Simulation summary

When MnThPN [#129] is calculated with r2SCAN, the E_hull is 0.0 meV atom⁻¹, the cohesive energy (E_coh) is 5.81 eV per atom, the ρ is 7.64 g cm⁻³ and the heat of formation with spin-orbit effects included is -1.471 eV per atom. When BiTeS [#12] is calculated with r2SCAN+rVV10, the ε′(633 nm) is 13 and the Im(ε) at 633 nm is 7.4. When CeAuSi [P-6m2] is calculated with r2SCAN, the local magnetic moment on Ce is 1.01 Bohr magnetons. We ran r2SCAN with HSE06 band edges on a C dopant on an O site (CO) in rock-salt MgO and found that its number of unpaired electrons (q = +4) is 0.00, its number of unpaired electrons (q = +2) is 0.00, its number of unpaired electrons (q = 0) is 2, its number of unpaired electrons (q = -1) is 1 and its number of unpaired electrons (q = -2) is 0.00. We ran r2SCAN+rVV10 on Fr2PSe5 [#2] and found that its per-atom electron population of the occupied P(3p) states is 3.0, its per-atom electron population of the occupied Se(4p) states is 4.5 and its Se 4p-band center vs. VBM (occupied states) is -2.07 eV. We ran r2SCAN on Pd12MnCr3 [#123] and found that its Bader partial charge averaged over Cr sites is 1.02 e, its Bader partial charge averaged over Mn sites is 0.99 e and its Bader partial charge averaged over Pd sites is -0.34 e. When FeCl2F2 [#65] is calculated with r2SCAN+U+rVV10, the hole eff. mass (c direction) is 0.15 m₀ and the hole mass along the b-axis is 47 m₀. We ran r2SCAN+U+rVV10 on VAgK2Cl6 [#12] and found that its shortest V–Cl distance is 2.38 Å, its shortest Ag–Cl distance is 2.65 Å and its shortest K–Cl distance is 3.16 Å. When ZnLiRbF6 [#149] (-0.75% axial strain in the [0001] direction) is calculated with PBEsol, the strain energy per atom is 0.085 meV atom⁻¹ and the stress along the uniaxial loading direction (positive for tension) is -0.203 GPa. We ran HSE06 on Cd4TeSe3(010) [#25] (terminated by CdSe over CdTe, from the bulk band edges) and found that its E_vac − E_CBM is 4.6 eV. When RuNb2Si2 [#127] is calculated with r2SCAN, the per-atom electron population of the occupied Nb(4d) states is 4.3, the DOS-weighted average of E − EF over occupied Nb 4d states is -2.72 eV, the per-atom electron population of the occupied Ru(4d) states is 7.4, the DOS-weighted average of E − EF over occupied Ru 4d states is -2.96 eV, the per-atom electron population of the occupied Si(3p) states is 2.7 and the DOS-weighted average of E − EF over occupied Si 3p states is -4.21 eV. When W3FeV4 [#229] is calculated with PBEsol, the lowest zone-center optical phonon frequency (negative if imaginary) is 139.9 cm⁻¹. When K2RbCs3As2 [#156] is calculated with r2SCAN+rVV10 shifted to the HSE06 gap, the long-wavelength refractive index is 2.61, the electronic contribution to the dielectric constant is 6.83, the index of refraction n for 589 nm light is 2.43, the optical anisotropy Δn in the long-wavelength limit is 0.076, the birefringence value (Δn) at λ = 589 nm is 0.618 and the photon energy at which the direct absorption coefficient reaches 1 μm⁻¹ is 1.01 eV. We ran r2SCAN on Sr3Ca2P3O12F [#1] and found that its E_hull is 4 meV atom⁻¹, its cohesive energy (E_coh) is 5.86 eV per atom and its ρ is 3.80 g cm⁻³. When Te on Ga's site in chalcopyrite CuGaTe2 [I-42d] is calculated with r2SCAN+rVV10 with HSE06 band edges, the (2-/3-) CTL above the VBM is 1.30 eV and the (2-/3-) CTL below the CBM is 0.09 eV. We ran r2SCAN+rVV10 on ScCsGe2Br8 [#147] and found that its E_hull is 34 meV atom⁻¹, its cohesive energy (E_coh) is 3.35 eV per atom and its ρ is 4.14 g cm⁻³. When PtV2S6 [C2/m] is calculated with r2SCAN+rVV10, the ρλ product along the least favorable axis is 157 ×10⁻¹⁶ Ω m². We ran N12 on CuAg3F8 [#166] and found that its ΔHf is -1.3 eV per atom. We ran r2SCAN+rVV10 on Pb5Sb2S8 [P-3m1] and found that its calculated minimum direct band gap is 0.61 eV and its calculated Eg (with SOC) is 0.42 eV. We ran r2SCAN on GeOSe [#24] and found that its per-atom electron population of the occupied Se(4p) states is 4.3 and its Se 4p-band center vs. VBM (occupied states) is -2.19 eV. We ran r2SCAN on Au5Rb7O2 [#71] and found that its average electron effective mass is 0.40 m₀. We ran r2SCAN on Pd3GdBa4O12 [#12] and found that its volume per atom is 15 Å³ per atom. When Sn3Nb2Hf3 [#193] is calculated with r2SCAN, the per-atom electron population of the occupied Sn(5p) states is 2.9 and the DOS-weighted average of E − EF over occupied Sn 5p states is -3.41 eV. We ran r2SCAN on Pd11Ni2Sr5(0001) [#166] and found that its γ_surf is 1.0 J/m². When La4Ge2As [#122] is calculated with r2SCAN, the incompressibility is 56 GPa. We ran MGGAC on VZrHfSe6 [#146] (cell parameters taken from HfZrVS6) and found that its net spin moment is 0.1 Bohr magnetons per atom. When NbCrBa2O6 [#194] is calculated with r2SCAN, the modulus of rigidity is 92 GPa and the modulus of elasticity is 228 GPa. When Ga2ZnPt9 [#123] is calculated with r2SCAN, the shortest Pt–Ga distance is 2.75 Å, the nearest-neighbour spacing d(Pt–Pt) is 2.76 Å and the shortest Pt–Zn distance is 2.76 Å. When GaFeIr2 [#225] is calculated with r2SCAN, the per-atom electron population of the occupied Ga(4p) states is 2.5 and the DOS-weighted average of E − EF over occupied Ga 4p states is -5.33 eV. We ran LDA on ZrRhSi [Pnma] and found that its volume per atom is 15 Å³ per atom. We ran r2SCAN on W4VB3 [#127] and found that its ΔHf is -0.5 eV per atom. We ran r2SCAN+rVV10 on In2FeTe3Se [#1] and found that its ∂Eg/∂p is -18.2 meV/GPa, its calculated volumetric deformation potential of the energy gap is 0.55 eV, its calculated change in the smallest direct energy gap per unit volumetric strain is -0.03 eV, its relative change in magnetic moment per unit volumetric strain, (dM/M)/(dV/V) is 0.11 and its bulk modulus is 30.0 GPa.